DFT results

We ran PBE0 on Ba$_3$V$_4$O$_{13}$ (C2/c, monoclinic) and found that its calculated energy band gap is 5.46 eV.